crystal, space group, method, unit cell volume [Å³], number of formula units Z
SiGe, "C2/c, #15", DFT (PBEsol), 343.1, 8
Mo₂Ru₂CN₃, "P3m1, #156", MACE-MPA-0 (machine-learned potential), 80.23, 1